Calculated properties

Mo5Ge [Cmmm] by BEEF-vdW -> volume of the conventional unit cell (12 atoms) 187.6 Å³
Al2Co6Er3 [Im-3m] by PBE -> volume of the conventional unit cell 689.5 Å³, number of formula units Z 4